Calculated properties

SrCa2(TeO3)3 (P21, No. 4)
functional: DFT-r2SCAN
electron Fröhlich coupling constant: 6.84
Fröhlich polaron coupling constant for holes: 7.01
mean energy of the longitudinal polar phonons: 41 meV